1. luzonite-type In3GaAs4 (P-43m): r²SCAN+rVV10 mean linear thermal expansion (1000 K) 6.2 ppm/K, mean linear thermal expansion (1300 K) 6.2 ppm/K